r²SCAN run on Ti3Si4 (Cmcm) finished: lightness (L*) = 77, a* coordinate in CIELAB color space = 2, b* (CIELAB color) = 3, CIELAB chroma C* = 4
r²SCAN run on ordered In₀.₅Ga₀.₅S (I4/mcm) finished: lightness (L*) = 59, a* coordinate in CIELAB color space = 2, b* (CIELAB color) = -2, CIELAB chroma C* = 3
r²SCAN run on MgNiGe₃ (Cmmm) finished: lightness (L*) = 78, a* coordinate in CIELAB color space = 2, b* (CIELAB color) = 0.00, CIELAB chroma C* = 2
r²SCAN run on Ca₂Cu₅Al₁₂ (R3̄m) finished: lightness (L*) = 88, a* coordinate in CIELAB color space = -1, b* (CIELAB color) = 1, CIELAB chroma C* = 1
r²SCAN run on NbNi₂Pt₂ (C2/c) finished: lightness (L*) = 83, a* coordinate in CIELAB color space = 0.00, b* (CIELAB color) = 1, CIELAB chroma C* = 1
r²SCAN run on TiMnPd₂ (I4/mmm) finished: lightness (L*) = 78, a* coordinate in CIELAB color space = -2, b* (CIELAB color) = 1, CIELAB chroma C* = 2
r²SCAN run on Sc₂Fe₃Rh (P6₃/mmc) finished: lightness (L*) = 77, a* coordinate in CIELAB color space = 4, b* (CIELAB color) = 1, CIELAB chroma C* = 4
r²SCAN run on YbCo₆Ge₆ (P6/mmm) finished: lightness (L*) = 74, a* coordinate in CIELAB color space = 1, b* (CIELAB color) = 2, CIELAB chroma C* = 2
r²SCAN run on Fr2NaCdF6 (Fm-3m) finished: lightness (L*) = 50, a* coordinate in CIELAB color space = 2, b* (CIELAB color) = 69, CIELAB chroma C* = 69
r²SCAN run on Sr₂AuGa₃Sn₄ (P4̄m2) finished: lightness (L*) = 83, a* coordinate in CIELAB color space = -1, b* (CIELAB color) = 2, CIELAB chroma C* = 2
r²SCAN run on GdCu₂Zn₃ (P6/mmm) finished: lightness (L*) = 81, a* coordinate in CIELAB color space = -1, b* (CIELAB color) = 19, CIELAB chroma C* = 19
r²SCAN run on BaSn₅ (Immm) finished: lightness (L*) = 88, a* coordinate in CIELAB color space = 0.00, b* (CIELAB color) = 0.00, CIELAB chroma C* = 1